formula	space group	theory	remark	result
FeB-type manganese monoboride	-	LDA (VWN)	-	magnetic moment 1.75 μB per formula unit
Cl6Cs2Sb	C2/m	DFT-r2SCAN	-	net magnetic moment 0.00 μB/formula unit
calcite (calcium carbonate)	-	r2SCAN+rVV10	-	net moment per formula unit 0.00 μB
Ti2TcO6	P-31m	DFT-r2SCAN	-	net magnetic moment per formula unit 0.00 μB
W-Re-Ga compound WReGa	P4/nmm	DFT-r2SCAN	-	net moment per formula unit 0.00 μB
YScAl2O6	Pmc21	DFT-PBE	-	net moment 0.00 μB per formula unit
rubidium silver vanadium sulfide (RbAg2VS4)	Ama2	r2SCAN+rVV10	-	total magnetic moment 0.00 μB/formula unit
silver niobium oxide (AgNb3O8)	Ibam	DFT-r2SCAN	-	net magnetic moment per formula unit 0.00 μB
cubic perovskite potassium manganese fluoride	-	LAK	in its own antiferromagnetic order	net moment per formula unit 0.00 μB
Nd2Au5Zn5	Pmmm	DFT-r2SCAN	4f moments left out	total spin moment 0.00 μB per formula unit
KVO(SO4)2	P212121	DFT-r2SCAN	-	net moment 0.00 μB per formula unit
calcium magnesium fluoride (CaMg2F6)	P6_3/mcm	DFT-r2SCAN	-	total spin moment 0.00 μB per formula unit
Ba3H2O8Sn2	P1	r2SCAN+rVV10	-	total spin moment 0.00 μB per formula unit
sodium lithium manganese hydride (Na2LiMnH6)	P-3m1	MN15-L	another spin order may be lower	total spin moment 4.0 μB/formula unit
gallium aluminum phosphide (GaAl4P5)	Cm	DFT-HSE06	-	total spin moment 0.00 μB per formula unit
bismuth arsenate (BiAsO4)	I4_1/amd	DFT-r2SCAN	-	total spin moment 0.00 μB/formula unit
Li-Y-Pd compound LiYPd2	Fm-3m	DFT-PBE	-	total magnetic moment per formula unit 0.00 μB
Li3Cu3Ni2O8	R-3m	r2SCAN+U	-	total magnetic moment 6.00 μB/formula unit
As4K2SiZn3	Ibam	DFT-r2SCAN	-	total spin moment 0.00 μB/formula unit
Y-Ni-Bi compound Y12Ni5Bi	Immm	DFT-r2SCAN	-	total magnetic moment 0.53 μB per formula unit
Ba4NiO6	R-3c	r2SCAN+rVV10	-	net magnetic moment per formula unit 0.00 μB
bismuth indium selenide (BiInSe3)	R3m	r2SCAN+rVV10	-	magnetic moment per formula unit 0.00 μB
HfV3O8	P2/m	DFT (LDA)	another spin order may be lower	net magnetic moment per formula unit 2.99 μB
KNi2IO6	R3	DFT-HSE06	not the ground state	total magnetic moment 4.0 μB/formula unit
Ga2SiTe	I-42d	r2SCAN+rVV10	-	total spin moment per formula unit 0.00 μB
As7CrS8Si8	P1	r2SCAN+rVV10	the magnetic order is undecided	magnetic moment 3.00 μB/formula unit
niobium nickel silicide (Nb3NiSi3)	Immm	DFT-PBEsol	-	magnetic moment 0.00 μB per formula unit
Sc2Mo	P4/nmm	DFT-r2SCAN	the magnetic order is undecided	total magnetic moment per formula unit 0.6 μB
Fe-Ni compound Fe2Ni	Cmme	DFT-r2SCAN	another spin order may be lower	net moment 5.91 μB per formula unit
Ca-Mn-Al compound CaMn4Al8	I4/mmm	DFT-r2SCAN	-	net magnetic moment 0.00 μB per formula unit
As2Ca2CuO8	C2/m	r2SCAN+U	-	net moment 0.00 μB/formula unit
Zr-V compound ZrV	Fd-3m	DFT-r2SCAN	-	net moment 0.00 μB/formula unit